3C-carborundum in F4̄3m, Cl_{C} by r2SCAN with HSE06 band edges (remark: further charges may be stable) => zero-phonon line for hole capture in charge state +2 1.45 eV, mean phonon energy E_ph for capture of a hole by the +2 charge state 77 meV
Na₄HgP₂ in R3̄m, P_{Hg} by r2SCAN+rVV10 with HSE06 band edges => no-phonon line energy for electron trapping by the defect in charge state +1 1.13 eV, structural relaxation energy after a defect of charge +1 captures an electron 0.49 eV, mean phonon energy ħω for electron capture at q = +1 36 meV, lower-bound Huang-Rhys factor for capture of an electron by the defect with charge +1 13.7, classical NMP barrier (e⁻ capture, initial charge state +1) 0.21 eV, photoluminescence peak energy for radiative recombination of a conduction-band electron with the defect in charge state +1 0.64 eV
CuAu-ordered Ga₂AsP in P4̄m2, V_{As} by r2SCAN with HSE06 band edges => no-phonon line energy for electron trapping by the defect in charge state +1 1.03 eV, structural relaxation energy after a defect of charge +1 captures an electron 0.38 eV, mean phonon energy ħω for electron capture at q = +1 15 meV, lower-bound Huang-Rhys factor for capture of an electron by the defect with charge +1 26.4, classical NMP barrier (e⁻ capture, initial charge state +1) 0.27 eV, photoluminescence peak energy for radiative recombination of a conduction-band electron with the defect in charge state +1 0.65 eV
Bi₂Se₂S in Pnma, Sn_{Bi}, Wyckoff position 4c at (0.01, 0.25, 0.17) by r2SCAN+rVV10 with HSE06 band edges (remark: further charges may be stable) => no-phonon line energy for electron trapping by the defect in charge state 0 0.89 eV, structural relaxation energy after a defect of charge 0 captures an electron 0.27 eV, mean phonon energy ħω for electron capture at q = 0 23 meV, lower-bound Huang-Rhys factor for capture of an electron by the defect with charge 0 11.7, classical NMP barrier (e⁻ capture, initial charge state 0) 0.35 eV, photoluminescence peak energy for radiative recombination of a conduction-band electron with the defect in charge state 0 0.62 eV
monoclinic hafnium dioxide in P2₁/c, V_{O}, 4e site (0.43, 0.17, 0.66) by r2SCAN with HSE06 band edges (remark: further charges may be stable) => zero-phonon line for hole capture in charge state +1 3.54 eV, lattice reorganization energy λ (h⁺ capture, initial q = +1) 1.18 eV, mean phonon energy E_ph for capture of a hole by the +1 charge state 48 meV, S (Huang–Rhys, lower bound) for h⁺ capture at q = +1 24.5, PL peak position for radiative hole capture by the +1 charge state 2.36 eV
CsCa(N₃)₃·H₂O in P1̄, V_{Cs} by r2SCAN with HSE06 band edges (remark: further charges may be stable) => no-phonon line energy for electron trapping by the defect in charge state 0 3.85 eV, structural relaxation energy after a defect of charge 0 captures an electron 0.98 eV, mean phonon energy ħω for electron capture at q = 0 61 meV, classical NMP barrier (e⁻ capture, initial charge state 0) 2.10 eV, photoluminescence peak energy for radiative recombination of a conduction-band electron with the defect in charge state 0 2.87 eV, emission bandwidth at room temperature for electron capture by a center of charge 0 0.63 eV
RbTmO₂ in R3̄m, V_{Rb} by r2SCAN with HSE06 band edges (remark: further charges may be stable) => no-phonon line energy for electron trapping by the defect in charge state 0 4.29 eV, structural relaxation energy after a defect of charge 0 captures an electron 0.94 eV, mean phonon energy ħω for electron capture at q = 0 42 meV, lower-bound Huang-Rhys factor for capture of an electron by the defect with charge 0 22.5, classical NMP barrier (e⁻ capture, initial charge state 0) 2.96 eV, photoluminescence peak energy for radiative recombination of a conduction-band electron with the defect in charge state 0 3.35 eV
Mg₂CdZnS₄ in I4̄2m, Ce_{Cd} by r2SCAN with HSE06 band edges (remark: further charges may be stable) => no-phonon line energy for electron trapping by the defect in charge state +2 3.27 eV, structural relaxation energy after a defect of charge +2 captures an electron 0.31 eV, mean phonon energy ħω for electron capture at q = +2 38 meV, lower-bound Huang-Rhys factor for capture of an electron by the defect with charge +2 8.1, classical NMP barrier (e⁻ capture, initial charge state +2) 7.05 eV, photoluminescence peak energy for radiative recombination of a conduction-band electron with the defect in charge state +2 2.96 eV
In2Te3 in I41md, interstitial Te by r2SCAN+rVV10 with HSE06 band edges (remark: further charges may be stable) => zero-phonon line for hole capture in charge state -2 1.35 eV, lattice reorganization energy λ (h⁺ capture, initial q = -2) 0.34 eV, mean phonon energy E_ph for capture of a hole by the -2 charge state 10 meV, S (Huang–Rhys, lower bound) for h⁺ capture at q = -2 32.4, ΔE_b (classical, nonradiative hole capture, q = -2) 0.75 eV, PL peak position for radiative hole capture by the -2 charge state 1.01 eV
HgGa4P4Se in R3m, Se vacancy by r2SCAN with HSE06 band edges (remark: further charges may be stable) => no-phonon line energy for electron trapping by the defect in charge state -1 0.85 eV, structural relaxation energy after a defect of charge -1 captures an electron 0.84 eV, mean phonon energy ħω for electron capture at q = -1 12 meV, lower-bound Huang-Rhys factor for capture of an electron by the defect with charge -1 70.7, classical NMP barrier (e⁻ capture, initial charge state -1) 0.00 eV
ZnGaAlO4 in Imma, Zn vacancy by r2SCAN with HSE06 band edges => no-phonon line energy for electron trapping by the defect in charge state -1 2.86 eV, structural relaxation energy after a defect of charge -1 captures an electron 1.20 eV, mean phonon energy ħω for electron capture at q = -1 72 meV, lower-bound Huang-Rhys factor for capture of an electron by the defect with charge -1 16.7, classical NMP barrier (e⁻ capture, initial charge state -1) 0.58 eV, photoluminescence peak energy for radiative recombination of a conduction-band electron with the defect in charge state -1 1.66 eV
hexagonal cesium cadmium tribromide, Se_{Br} by r2SCAN+rVV10 with HSE06 band edges => no-phonon line energy for electron trapping by the defect in charge state 0 2.42 eV, structural relaxation energy after a defect of charge 0 captures an electron 0.78 eV, mean phonon energy ħω for electron capture at q = 0 15 meV, lower-bound Huang-Rhys factor for capture of an electron by the defect with charge 0 51.9, classical NMP barrier (e⁻ capture, initial charge state 0) 0.86 eV, photoluminescence peak energy for radiative recombination of a conduction-band electron with the defect in charge state 0 1.64 eV
CaMgSi2O6 in C2/c, O vacancy, site 8f at 0.13 0.1 0.69 by r2SCAN with HSE06 band edges (remark: further charges may be stable) => zero-phonon line for hole capture in charge state 0 3.48 eV, lattice reorganization energy λ (h⁺ capture, initial q = 0) 2.03 eV, mean phonon energy E_ph for capture of a hole by the 0 charge state 57 meV, S (Huang–Rhys, lower bound) for h⁺ capture at q = 0 35.8, ΔE_b (classical, nonradiative hole capture, q = 0) 0.26 eV, PL peak position for radiative hole capture by the 0 charge state 1.45 eV
Be₂SnSiAs₄ in I4̄, Cr_{Sn} by r2SCAN with HSE06 band edges => zero-phonon line for hole capture in charge state -1 0.69 eV, lattice reorganization energy λ (h⁺ capture, initial q = -1) 0.14 eV, mean phonon energy E_ph for capture of a hole by the -1 charge state 31 meV, S (Huang–Rhys, lower bound) for h⁺ capture at q = -1 4.5, ΔE_b (classical, nonradiative hole capture, q = -1) 0.54 eV, PL peak position for radiative hole capture by the -1 charge state 0.55 eV
rhombohedral lanthanum oxide fluoride in R3̄m, V_{F} by r2SCAN with HSE06 band edges => zero-phonon line for hole capture in charge state 0 4.28 eV
magnesium carbodiimide (MgCN₂) in R3̄m, Cu_{Mg} by r2SCAN with HSE06 band edges => no-phonon line energy for electron trapping by the defect in charge state 0 2.80 eV, structural relaxation energy after a defect of charge 0 captures an electron 0.78 eV, mean phonon energy ħω for electron capture at q = 0 92 meV, lower-bound Huang-Rhys factor for capture of an electron by the defect with charge 0 8.5, classical NMP barrier (e⁻ capture, initial charge state 0) 1.31 eV, photoluminescence peak energy for radiative recombination of a conduction-band electron with the defect in charge state 0 2.02 eV